Task: estimate the PET-MAD-S 1.6 (machine-learned potential) result for TaNb₅C₆ (R32).
Answer: cell volume V (hexagonal axes) 472.0 Å³, number of atoms in the cell 36 and volume per atom 13.11 Å³

Task: estimate the DFT-r2SCAN result for Sr₃W₂O₉ (R3̄c).
Answer: cell volume V (hexagonal axes, Z = 6) 1121 Å³ and volume per atom 13.34 Å³